Computed values

| Formula | Space group | Method | Remark | Result |
|---|---|---|---|---|
| InGa5P6 | P3m1, No. 156 | HSE06 | - | cell volume V (12 atoms) 255.0 Å³ |
| Mo2AlC | R3m | MACE-MPA-0 (machine-learned potential) | - | cell volume V (hexagonal axes, 12 atoms) 159.6 Å³ |
| Ga3V3N8 | P-6, No. 174 | r2SCAN | - | cell volume V (14 atoms) 180.5 Å³; volume per atom 12.89 Å³ |
| LiMgTi2NbC2O3 | R3m, No. 160 | r2SCAN | - | cell volume V (hexagonal axes, 30 atoms) 300.3 Å³ |
| C49 HfSi2 | Cmcm, No. 63 | PBE | - | cell volume V 196.6 Å³; number of formula units Z 4 |
| Si6Sn5Ge | P31m | PBEsol | - | cell volume V (12 atoms) 310.2 Å³ |
| Mg4MnPd5 | P4/mmm, No. 123 | PBEsol | not the ground state | cell volume V 152.8 Å³; number of formula units Z 1; volume per atom 15.28 Å³ |
| Fe3Sc2Ga3Se12 | P6_3, No. 173 | r2SCAN | - | cell volume V 1004 Å³; number of formula units Z 2 |
| In2Ga5P3Bi4 | R3m, No. 160 | PET-OMat-S (machine-learned potential) | - | cell volume V (hexagonal axes, 42 atoms) 1241 Å³; volume per atom 29.55 Å³ |
| LaCuAl3 | I4mm, No. 107 | mBEEF | - | cell volume V 193.4 Å³; number of formula units Z 2 |
| HgIn2NpCl6 | R3, No. 146 | r2SCAN+rVV10 | - | cell volume V (hexagonal axes, Z = 3) 1038 Å³; volume per atom 34.60 Å³ |
| Cd5Mg2STe6 | Cm, No. 8 | PBEsol | - | cell volume V 907.9 Å³; number of formula units Z 2 |
| La2HfO2 | I4/mmm, No. 139 | HISS+SOC | - | cell volume V 261.5 Å³; number of formula units Z 2; volume per atom 26.15 Å³ |
| Sc2GaAl3 | R-3m | HSE03 | - | cell volume V (hexagonal axes) 321.4 Å³; number of atoms in the cell 18 |
| Y3AgGeS7 | P6_3, No. 173 | r2SCAN | - | cell volume V (Z = 2) 502.1 Å³ |
| FrRbKH3 | C2/m, No. 12 | PET-MAD-S 1.6 (machine-learned potential) | - | cell volume V 674.8 Å³; number of formula units Z 4 |
| SiGe | Fmmm, No. 69 | PET-MAD-S 1.6 (machine-learned potential) | - | cell volume V 362.2 Å³; number of formula units Z 8 |
| YRu2P2 | I4/mmm, No. 139 | HISS | - | cell volume V (Z = 2) 151.5 Å³ |
| Tl2BaSe2 | P-3m1, No. 164 | r2SCAN | - | cell volume V 179.3 Å³; number of atoms in the cell 5 |
| h-BN | P6_3/mmc, No. 194 | LDA | - | cell volume V (4 atoms) 34.38 Å³ |
| TlBiMo2O6 | Pmm2, No. 25 | r2SCAN+rVV10 | - | cell volume V (Z = 1) 130.3 Å³ |
| Zr6Cu5Ga | Immm, No. 71 | r2SCAN | - | cell volume V (Z = 2) 422.9 Å³ |
| La12Fe6Sb | Im-3 | r2SCAN | - | cell volume V 1100 Å³; number of atoms in the cell 38 |
| Ni2Ga2Pb | P-3m1, No. 164 | LDA | - | cell volume V 77.46 Å³; number of formula units Z 1 |
| Li6CSe | P-6m2, No. 187 | r2SCAN | - | cell volume V 104.9 Å³; number of atoms in the cell 8 |
| La2BiAlO6 | P-6m2 | r2SCAN | - | cell volume V (Z = 1) 157.8 Å³ |
| Ga2Al2N3P | R3m, No. 160 | r2SCAN | - | cell volume V (hexagonal axes) 308.1 Å³; number of formula units Z 3 |
| NaAgGa2Te4 | I-4, No. 82 | WC | - | cell volume V 507.4 Å³; number of atoms in the cell 16; volume per atom 31.72 Å³ |
| La4FeIr5 | C2/m, No. 12 | PBEsol | - | cell volume V (20 atoms) 419.2 Å³; volume per atom 20.96 Å³ |
| RuNiGa2 | P4/mmm, No. 123 | PET-OMat-S (machine-learned potential) | - | cell volume V 52.83 Å³; number of formula units Z 1 |
| Mg2PdO3 | Immm | PBEsol | - | cell volume V (Z = 2) 120.2 Å³ |
| RuIn2 | P4/mmm, No. 123 | MACE-MPA-0 (machine-learned potential) | - | cell volume V 64.87 Å³; number of atoms in the cell 3; volume per atom 21.62 Å³ |